DFT results

- PdCa₂C₆ [P-3m1]: DFT (r2SCAN) total magnetic moment per formula unit 0.00 μB
- Tl2MnCoI6 [P-3m1]: DFT (PBE) (remark: another spin order may be lower) total magnetic moment per formula unit 7.34 μB
- K3ZnH5 [I4/mcm]: r²SCAN+rVV10 total magnetic moment per formula unit 0.00 μB
- YMnPb [P63/mmc]: MS-PBEl (remark: another spin order may be lower) total magnetic moment per formula unit 3.82 μB
- GeIrS2 [P21/c]: r²SCANh total magnetic moment per formula unit 0.00 μB
- SnP2Se3S3 [R3]: HSE06+D3 total magnetic moment per formula unit 0.00 μB
- tetragonal silver indium sulfide: HSE06+D3 total magnetic moment per formula unit 0.00 μB
- Pt7Ge [I-42m]: DFT (r2SCAN) total magnetic moment per formula unit 0.00 μB
- Fe₂CsO₄ [P1]: hybrid DFT (HSE06) total magnetic moment per formula unit 0.00 μB
- Ti3Mn [Pm-3m]: DFT (PBEsol) (remark: another spin order may be lower) total magnetic moment per formula unit 1.75 μB
- CeMg2Si2 [P4/mmm]: DFT (PBE) total magnetic moment per formula unit 0.00 μB
- Au₂Rh₅Mn [I4/mmm]: DFT (PBEsol) (remark: not the ground state) total magnetic moment per formula unit 2.30 μB